Simulation summary

- Ba₄AgIn [P4/mmm], Cu on the Ag site, 1 in 4: DFT-PBEsol substitutional energy 0.67 eV
- ordered Zn₀.₅Hg₀.₅Te₀.₁₂₅S₀.₁₂₅Se₀.₇₅ [Pm]: DFT (LDA) (remark: doubtful: it includes the strain energy of another functional's geometry) energy relative to the composition-weighted average of Zn₂Hg₂SSe₃ and Zn₂Hg₂TeSe₃ in their R3m forms 2.052 meV per atom
- CuIn2S4 [Fd-3m]: DFT-r2SCAN G-modulus 28 GPa, E-modulus 75 GPa
- Fe5Al6 [Immm]: r2SCAN, for the best-conducting or the mean polarisation (remark: above a zero of ε1 at 1.74 eV that is too damped to count) lowest plasmon energy ħω_p (highest-conductivity or averaged polarization) 18.14 eV
- SrCa₂O₃ [Immm], Ru interstitial defect: r2SCAN, against HSE06's band edges donor energy level below the bottom of the conduction band 2.30 eV, acceptor ionisation energy (EA − EV) 3.86 eV, depth ΔE of the deepest defect level from the closer of Ec and Ev 2.46 eV
- NH₄Zn(NH₃)PO₄ [P2₁/c]: r2SCAN+rVV10 elastic constant C44 14.6 GPa, elastic constant C55 21.9 GPa, elastic constant C66 19.5 GPa, elastic constant C15 -0.8 GPa, elastic constant C25 -5.1 GPa, elastic constant C35 5.4 GPa
- V₄O₇ [P1̄], double counting: fixed, bands: pbesol, kelvin: 600: PBEsol+DMFT at 600 K with a fixed double counting minimum of the magnetic-ion character at the VBM and at the CBM (DMFT, 0 if gapless or if the gap is set by a wide band) 0.00 %
- C₂₂H₂₂Ag₂N₈O₆S₂ [P1̄]: r2SCAN+rVV10 average Bader charge of Ag 0.59 e, average Bader charge of C 0.31 e, average Bader charge of O -1.41 e, average Bader charge of N -1.33 e, average Bader charge of H 0.19 e, average Bader charge of S 3.40 e
- Ra2SnO4 [I4/mmm]: DFT-r2SCAN energy above the ground-state hull 0.0 meV per atom, cohesion energy 5.00 eV atom⁻¹, ρ 8.63 g/cc, ΔEf with SOC -2.489 eV atom⁻¹
- ordered ReSe₀.₅S₁.₅ [P1̄]: DFT-r2SCAN bulk modulus K 41 GPa
- DyRh3B [Pm-3m]: DFT-r2SCAN interband ε2 at 3 eV 14, interband ε2 at 5 eV 11
- ordered Ba₀.₅Sr₀.₅SeO₄ [R3̄], electron transport: HSE06 + SOC thermoelectric power (TEP) at 900 K with doping of 1e+18 per cubic centimetre -552 μV K⁻¹, thermoelectric power (TEP) at 900 K with doping of 1e+19 per cubic centimetre -355 μV K⁻¹, thermoelectric power (TEP) at 900 K with doping of 1e+20 per cubic centimetre -171 μV K⁻¹
- KAmO₄ [C2/c]: r2SCAN shifted to the HSE06 gap refractive index along the b axis at 589 nm 2.53, refractive index at 589 nm for light polarized almost perpendicular to the bc plane 2.61, refractive index at 3° from [001] at a wavelength of 589 nm 3.16
- ordered Cu₂FeSi₀.₅Ge₀.₅S₄ [Pm]: DFT-r2SCAN (remark: doubtful) CBM effective mass 1.61 m₀
- CrS₂ [R3m]: r2SCAN+rVV10 CBM effective mass 3.90 m₀
- CuCrO₂ [Cmcm], Cd on the Cu site, 1 in 8: DFT-PBEsol substitutional energy 0.83 eV
- ordered Ga₀.₅Al₀.₅F₃ [R3̄], O on the F site: r2SCAN with HSE06 band edges 300 K emission peak width (FWHM) for capture of a VBM hole by the -1 charge state 0.86 eV
- Ni₃Si₄ [R3̄m], element: Ni: r2SCAN, harmonic softest optical mode frequency at the Γ point (r2SCAN, negative for an unstable mode) 133 1/cm, highest Γ-point phonon frequency without LO-TO splitting (r2SCAN) 397 1/cm, minimum r2SCAN phonon frequency at cell-doubling zone-boundary points (negative if imaginary) 81 1/cm, frequency of the most unstable phonon mode from r2SCAN (negative, or 0 if all modes are stable) 0 1/cm, r²SCAN maximum phonon frequency ω_max 428 1/cm, average phonon frequency ⟨ω⟩ calculated with r2SCAN 259 1/cm
- LiGaSi [F-43m]: DFT-r2SCAN vibrational free energy F_vib at T = 50 K 47 meV per atom, vibrational free energy F_vib at T = 100 K 45 meV per atom, vibrational free energy F_vib at T = 200 K 34 meV per atom, vibrational free energy F_vib at T = 298 K 13 meV per atom, vibrational free energy F_vib at T = 600 K -91 meV per atom, vibrational free energy F_vib at T = 1000 K -286 meV per atom
- YCuSe₂ [C2/m]: DFT-r2SCAN elastic constant C11 103 GPa, elastic constant C12 43.9 GPa, elastic constant C13 38.3 GPa, elastic constant C22 121 GPa, elastic constant C23 22.2 GPa, elastic constant C33 81.8 GPa
- CaAcMo2O8 [I-4]: r2SCAN+U Weiss temperature 1.2 K
- Na₂CdUBr₈ [P2/m]: r2SCAN+U U local moment 1.96 μ_B
- Mo₃PdN [Pm3̄m]: DFT-r2SCAN average Bader charge of Mo 0.84 e, average Bader charge of Pd -0.85 e, average Bader charge of N -1.66 e
- ZrTi5Zn6 [Immm]: DFT-r2SCAN electric field gradient (EFG) Vzz at zirconium nuclei -1.61 ×10²¹ V/m², Zr-site field-gradient asymmetry parameter 0.59, absolute value of the nuclear quadrupole coupling constant of zirconium 6.84 MHz, max. NQR freq. (Zr) 1.94 MHz
- Pd₇SnP₂ [I4/mmm]: DFT-r2SCAN width of the hyperbolic frequency range 0.00 eV, average imaginary part of the interband relative permittivity (800–2500 nm) 34
- C₁₈H₁₄FN₃O₂S₂ [P1̄]: r2SCAN+rVV10 minimum C–H interatomic distance 1.08 Å, minimum C–O interatomic distance 1.22 Å, minimum C–N interatomic distance 1.31 Å, minimum C–F interatomic distance 1.35 Å, smallest carbon–carbon separation d_min 1.38 Å, minimum C–S interatomic distance 1.73 Å
- BiTeO₄F [C2/m]: DFT-r2SCAN effective electron mass in the b direction 0.54 m₀, me* (6° from [001]) 0.74 m₀, effective electron mass at 6° to the a* axis 2.8 m₀
- Rb₄CuAuAs₂ [C2/m]: r2SCAN+rVV10 absolute value of the nuclear quadrupole coupling constant of copper 45.9 MHz, max. NQR freq. (Cu) 23.0 MHz, electric field gradient (EFG) Vzz at arsenic nuclei 8.81 ×10²¹ V/m², As-site field-gradient asymmetry parameter 0.27, absolute value of the nuclear quadrupole coupling constant of arsenic 66.3 MHz, max. NQR freq. (As) 33.5 MHz
- Ca₄N₂HCl [R3̄m]: DFT-HSE06 theoretical energy gap 3.27 eV
- Ag₃Cd₂BiO₆ [C2/m], (0 1 0) facet, 10.1 Å film: v2-sregTM conduction band minimum below the vacuum level 5.03 eV
- KSrCu₂Cl₆ [P1̄]: r2SCAN+rVV10 net magnetization 0.10 Bohr magnetons per atom
- CaCr3(BO3)4 [R32]: r2SCAN+U volume dependence of the magnetic moment, ∂ln m/∂ln V 0.38, bulk modulus under hydrostatic loading 172 GPa